First-principles data

compound & symmetry & functional & result \\
\hline
TiRhAl$_{2}$ & P4/mmm, No. 123 & PW91 & unit-cell volume 60.01 Å³; number of formula units Z 1 \\
La$_{2}$InCd & P4/mmm, No. 123 & PBEsol & cell volume (Z = 1) 116.7 Å³ \\
NbBeB & P$\bar{6}$m2, No. 187 & r2SCAN & unit cell volume 30.18 Å³; number of atoms in the cell 3 \\
Pd2Ni4ZnCd5 & I4/mmm & PBEsol & unit cell volume 350.9 Å³; number of formula units Z 2; volume per atom 14.62 Å³ \\
ZrAg$_{2}$Au & I4/mmm, No. 139 & HSE06 & unit cell volume (8 atoms) 146.4 Å³ \\
LiLuS$_{2}$ & R$\bar{3}$m, No. 166 & PET-OMat-S (machine-learned potential) & conventional cell volume (hexagonal axes) 233.7 Å³; number of atoms in the cell 12 \\
Sc$_{3}$Al$_{2}$N$_{5}$ & C2/m, No. 12 & PBEsol & cell volume (20 atoms) 202.2 Å³ \\
ZnB2CGe & Pmn2_1 & PET-OMat-S (machine-learned potential) & unit-cell volume 126.5 Å³; number of formula units Z 2 \\
Be2AgGaSe4 & I-42m & HSE06 & volume of the conventional unit cell (Z = 2) 332.4 Å³; volume per atom 20.77 Å³ \\
Al3GaTe4 & I-42m & AM05 & cell volume 427.0 Å³; number of atoms in the cell 16; volume per atom 26.69 Å³ \\
polar orthorhombic zirconium(IV) oxide & - & SevenNet-0+D3(BJ) (machine-learned potential) & cell volume 138.8 Å³; number of formula units Z 4 \\
L12 AgCu$_{3}$ & Pm$\bar{3}$m, No. 221 & PBEsol & cell volume (Z = 1) 50.75 Å³ \\